Calculated properties

[r²SCAN shifted to the HSE06 gap] CuY4LiO8 (Cmmm): refractive index extrapolated to infinite wavelength = 2.07, ε_∞ = 4.29, n at 589 nm = 2.16, optical birefringence (λ → ∞) = 0.253, birefringence Δn at 589 nm = 0.334, E_onset (direct absorption, α = 1/μm) = 2.85 eV
[r²SCAN+rVV10 shifted to the HSE06 gap] YAsOSe2 (P4/nmm): refractive index extrapolated to infinite wavelength = 7.91, ε_∞ = 62.5, optical birefringence (λ → ∞) = 6.414, birefringence Δn at 589 nm = 1.415, E_onset (direct absorption, α = 1/μm) = 0.28 eV, theoretical absorption onset energy minus bandgap = 0.00 eV
[r²SCAN shifted to the HSE06 gap] MgTlRb2F5 (Immm): refractive index extrapolated to infinite wavelength = 1.58, ε_∞ = 2.50, n at 589 nm = 1.60, optical birefringence (λ → ∞) = 0.010, birefringence Δn at 589 nm = 0.011, Abbe number = 46
[r²SCAN+U shifted to the HSE06 gap] Cr5NiO9 (P-3): refractive index extrapolated to infinite wavelength = 2.43, ε_∞ = 5.91, n at 589 nm = 2.67, optical birefringence (λ → ∞) = 0.097, birefringence Δn at 589 nm = 0.135, E_onset (direct absorption, α = 1/μm) = 1.80 eV
[r²SCAN+rVV10 shifted to the HSE06 gap] C16H14N2O5 (P-1): refractive index extrapolated to infinite wavelength = 2.24, ε_∞ = 5.00, n at 589 nm = 3.04, optical birefringence (λ → ∞) = 1.348, birefringence Δn at 589 nm = 2.599, E_onset (direct absorption, α = 1/μm) = 1.71 eV
[r²SCAN+rVV10 shifted to the HSE06 gap] C8H10O5 (P2_1): refractive index extrapolated to infinite wavelength = 1.66, ε_∞ = 2.76, n at 589 nm = 1.69, optical birefringence (λ → ∞) = 0.131, birefringence Δn at 589 nm = 0.154, Abbe number = 38
[r²SCAN+rVV10 shifted to the HSE06 gap] Sn2ZnK2Se6 (P4/ncc): refractive index extrapolated to infinite wavelength = 2.37, ε_∞ = 5.60, n at 589 nm = 2.56, optical birefringence (λ → ∞) = 0.266, birefringence Δn at 589 nm = 0.332, E_onset (direct absorption, α = 1/μm) = 2.70 eV
[r²SCAN+U shifted to the HSE06 gap] lithium chromium pyrophosphate (LiCrP2O7) (P2_1): refractive index extrapolated to infinite wavelength = 1.67, ε_∞ = 2.78, n at 589 nm = 1.68, optical birefringence (λ → ∞) = 0.031, birefringence Δn at 589 nm = 0.035, Abbe number = 52
[r²SCAN shifted to the HSE06 gap] UZnKN3 (P2_1/m): refractive index extrapolated to infinite wavelength = 2.41, ε_∞ = 5.80, n at 589 nm = 2.60, optical birefringence (λ → ∞) = 0.558, birefringence Δn at 589 nm = 0.713, E_onset (direct absorption, α = 1/μm) = 2.67 eV
[r²SCAN+U shifted to the HSE06 gap] FeBPO4(OH)2 (P3221): refractive index extrapolated to infinite wavelength = 1.64, ε_∞ = 2.69, n at 589 nm = 1.65, optical birefringence (λ → ∞) = 0.036, birefringence Δn at 589 nm = 0.037, Abbe number = 68
[r²SCAN+rVV10 shifted to the HSE06 gap] SnRbCsTeS2 (C2/m): refractive index extrapolated to infinite wavelength = 2.10, ε_∞ = 4.39, n at 589 nm = 2.22, optical birefringence (λ → ∞) = 0.274, birefringence Δn at 589 nm = 0.376, E_onset (direct absorption, α = 1/μm) = 2.82 eV
[r²SCAN+U shifted to the HSE06 gap] MnCd2Rb3F9 (P-3m1): refractive index extrapolated to infinite wavelength = 1.51, ε_∞ = 2.29, n at 589 nm = 1.52, optical birefringence (λ → ∞) = 0.000, birefringence Δn at 589 nm = 0.000, Abbe number = 62
[r²SCAN+rVV10 shifted to the HSE06 gap] SnSr2Cs3Br9 (P-3m1): refractive index extrapolated to infinite wavelength = 1.79, ε_∞ = 3.20, n at 589 nm = 1.84, optical birefringence (λ → ∞) = 0.001, birefringence Δn at 589 nm = 0.001, Abbe number = 21
[r²SCAN+rVV10 shifted to the HSE06 gap] PuCdTl2Se4 (P2/m): refractive index extrapolated to infinite wavelength = 3.65, ε_∞ = 13.3, n at 589 nm = 3.07, optical birefringence (λ → ∞) = 0.648, birefringence Δn at 589 nm = 0.247, E_onset (direct absorption, α = 1/μm) = 0.43 eV
[r²SCAN+U shifted to the HSE06 gap] Fe8Ni3Ba2Sb2O22 (C2/m): refractive index extrapolated to infinite wavelength = 2.15, ε_∞ = 4.64, n at 589 nm = 2.28, optical birefringence (λ → ∞) = 0.069, birefringence Δn at 589 nm = 0.072, E_onset (direct absorption, α = 1/μm) = 2.78 eV
[r²SCAN shifted to the HSE06 gap] CuFrF5 (Immm): refractive index extrapolated to infinite wavelength = 2.15, ε_∞ = 4.64, n at 589 nm = 2.75, optical birefringence (λ → ∞) = 0.887, birefringence Δn at 589 nm = 2.015, E_onset (direct absorption, α = 1/μm) = 2.57 eV